First-principles data

crystal  symmetry  case  functional  remark  result
SrAg6F8  R-3  -  DFT-PBEsol  doubtful: it relaxed to a cell whose proportions differ from the given one's by over 8%; without LO-TO splitting  top zone-centre optical mode 355 cm^-1
orthorhombic TiW2  Fmmm  -  DFT (r2SCAN)  -  Ti-projected spin moment magnitude from a calculation with spin-orbit coupling 0.24 μ_B
monoclinic Fe2Pt  C2/m  -  DFT (r2SCAN)  doubtful: the cells may differ in a second way, such as a distortion that only some of them made, so their differences needn't come from the stated change  spectral reflectance at 589 nm 59.22 %; index of refraction at 589 nm 2.877; extinction coefficient at 589 nm 3.631; index of refraction at 193 nm 1.287; extinction coefficient at 193 nm 1.922
amorphous Al76Ti24 oxide  -  -  r2SCAN+rVV10  a learned potential made the glass  high-frequency dielectric constant 3.46; static relative permittivity 13.0
rhombohedral CsBO2  R-3c  positive charge carriers (holes)  HSE06 + spin-orbit coupling  The holes are so heavy that they may hop rather than move in bands, which the calculation assumes  S (900 K, doping 1e+18 cm⁻³) 789 uV/K; S (900 K, doping 1e+19 cm⁻³) 590 uV/K; S (900 K, doping 1e+20 cm⁻³) 391 uV/K; S (900 K, doping 1e+21 cm⁻³) 185 uV/K
LiCrBr4  P2/m  -  r2SCAN+U+rVV10 shifted to the HSE06 gap  -  n (λ = 589 nm, E at 34° to a) 2.18; refractive index at 589 nm at 34° to the c axis 2.22; b-axis refractive index at 589 nm 2.25
BeLi2SnS4  I-4  -  optB88-vdW  -  average volume per atom 19.8 A^3/atom
trigonal Cs3Cd2GeBr9  P-3m1  -  r2SCAN+rVV10  -  computed bandgap energy 1.25 eV
monoclinic Bi2Te2O7  C2/m  (001)-oriented surface, outermost layer a half layer of O, subsurface Te, from the bulk band edges  hybrid DFT (HSE06)  -  valence band maximum below the vacuum level 5.77 eV
orthorhombic W2B3  Imm2  (100)-oriented surface, 4.5-Å-thick slab  r2SCAN+SOC  -  WF 5.03 eV
monoclinic BiSbSTeSe  Cm  biaxial ε∥ = +2%, (100) plane  PET-OMat-S+D3(BJ) (machine-learned potential)  -  average volume per atom 28.8 A^3/atom
tetragonal Ti2Ga5  P4/mbm  -  PET-OMat-S (machine-learned potential)  -  GH 50.53 GPa; Young's modulus (Voigt–Reuss–Hill average) 126.6 GPa; elastic constant C11 150.3 GPa; elastic constant C12 24.48 GPa; elastic constant C13 72.22 GPa; elastic constant C33 135.0 GPa
SiO2(100) (I-42d)/cubic InP(110)  -  -  r2SCAN+rVV10  -  minimum interfacial distance 1.68 Å
tetragonal CsSmSe4  P4/nbm  -  r2SCAN+rVV10  -  ΔE(VB1–VB2) 0.72 eV
tetragonal VSb2  I4/mcm  biaxial ε∥ = -1%, (110) plane  DFT (r2SCAN)  -  computed bandgap energy 0.00 eV
alpha-GaO(OH)  Pnma  -  DFT (r2SCAN)  -  highest infrared-active longitudinal optical mode frequency 3243 cm^-1